We ran r2SCAN on MgPt3 (Pm-3m, no. 221) and found that its cell volume (Z = 1) is 61.04 Å³ and its volume per atom is 15.26 Å³.
When La6PdI8 (R-3) is calculated with r²SCAN+rVV10, the unit cell volume (hexagonal axes) is 1714 Å³ and the number of formula units Z is 3.
We ran r²SCAN0 on Pb2Sn2Se2TeS (Cm) and found that its conventional cell volume is 472.0 Å³ and its number of formula units Z is 2.
We ran PBEsol on Ru3RhCo2Al6 (Cmmm) and found that its conventional cell volume is 303.9 Å³ and its number of atoms in the cell is 24.
When BaVN2 (P4/nmm, no. 129) is calculated with SevenNet-0 (machine-learned potential), the unit cell volume is 126.1 Å³, the number of formula units Z is 2 and the volume per atom is 15.76 Å³.
We ran PBEsol on LaGaSe2 (Pmn21) and found that its unit-cell volume is 191.4 Å³ and its number of formula units Z is 2.
We ran TM on Co2ZnSi (Cmmm, no. 65) and found that its conventional cell volume (8 atoms) is 86.22 Å³.
When Ca4Ir2NiPtN4 (Fmmm, no. 69) is calculated with r2SCAN, the volume of the unit cell is 781.0 Å³, the number of atoms in the cell is 48 and the volume per atom is 16.27 Å³.
We ran r²SCAN+rVV10 on In7N5 (P3m1, no. 156) and found that its unit-cell volume (12 atoms) is 209.5 Å³.
When GaVO4 (C2/m, no. 12) is calculated with PBEsol, the unit-cell volume is 271.3 Å³ and the number of formula units Z is 4.
We ran PBEsol on HfW3Al2C2 (P3m1, no. 156) and found that its volume of the conventional unit cell (Z = 1) is 109.8 Å³ and its volume per atom is 13.72 Å³.
When BaMg2Sb2 (P-3m1, no. 164) is calculated with PBE+D3, the unit cell volume (Z = 1) is 161.0 Å³.
We ran r2SCAN on Sc2CO (R-3m, no. 166) and found that its unit cell volume (hexagonal axes, Z = 3) is 143.6 Å³.
When 2H-SnS2 (P-3m1, no. 164) is calculated with LDA, the volume of the conventional unit cell (3 atoms) is 65.06 Å³.
We ran PBE+U on Gd3Ni7P4 (C2/m) and found that its volume of the conventional unit cell is 404.0 Å³, its number of atoms in the cell is 28 and its volume per atom is 14.43 Å³.
We ran r2SCAN on YRu2Si2 (I4/mmm, no. 139) and found that its cell volume (Z = 2) is 165.5 Å³ and its volume per atom is 16.55 Å³.
We ran r2SCAN on Cu4Zn2Ge2SeS3Te4 (Cm, no. 8) and found that its conventional cell volume is 738.7 Å³, its number of formula units Z is 2 and its volume per atom is 23.09 Å³.
When Mo2NbGe2 (P4/mbm, no. 127) is calculated with SevenNet-l3i5 (machine-learned potential), the cell volume V (10 atoms) is 163.0 Å³.
When TiCuGeSi (P4/nmm) is calculated with r2SCAN, the volume of the unit cell (8 atoms) is 114.3 Å³ and the volume per atom is 14.29 Å³.
We ran MACE-MPA-0+D3(BJ) (machine-learned potential) on ScPb2AsO6 (Imm2, no. 44) (remark: doubtful) and found that its volume of the unit cell is 248.5 Å³ and its number of atoms in the cell is 20.
When TlCl3 (Fddd) is calculated with r2SCAN, the unit cell volume is 1908 Å³, the number of formula units Z is 16 and the volume per atom is 29.82 Å³.
We ran rev-vdW-DF2 on alpha-AuSe (C2/m, no. 12) and found that its conventional cell volume (Z = 8) is 378.9 Å³.
We ran r²SCAN+D3(BJ) on Bi2Te5 (C2/m) and found that its unit cell volume is 498.5 Å³ and its number of formula units Z is 2.
When SC16 GaAs (Pa-3, no. 205) is calculated with GFN1-xTB (tight binding), the unit cell volume is 353.3 Å³, the number of formula units Z is 8 and the volume per atom is 22.08 Å³.
We ran r2SCAN on SrV2O6 (C2/c, no. 15) and found that its unit cell volume (Z = 4) is 635.8 Å³ and its volume per atom is 17.66 Å³.
When Fe2TaAl (Cm, no. 8) is calculated with r2SCAN, the unit-cell volume is 327.8 Å³ and the number of formula units Z is 6.
We ran HSE06 on Rb2KAu3Bi2 (R-3m, no. 166) and found that its unit-cell volume (hexagonal axes) is 835.3 Å³ and its number of atoms in the cell is 24.
We ran r²SCAN+rVV10 on Nb3Sb3Te4 (I-42m, no. 121) and found that its conventional cell volume (40 atoms) is 954.0 Å³.
We ran PBEsol on hexagonal Li3P (P6_3/mmc, no. 194) and found that its cell volume is 114.7 Å³ and its number of formula units Z is 2.
When Ru3Ni7 (C2/m, no. 12) is calculated with MACE-MPA-0 (machine-learned potential), the unit cell volume (20 atoms) is 238.9 Å³ and the volume per atom is 11.95 Å³.
We ran r2SCAN on Mg3NbRh4 (I4/mmm) and found that its conventional cell volume is 239.4 Å³ and its number of atoms in the cell is 16.
We ran PBEsol on WRh3Al2 (P4/mmm) and found that its conventional cell volume is 81.16 Å³, its number of atoms in the cell is 6 and its volume per atom is 13.53 Å³.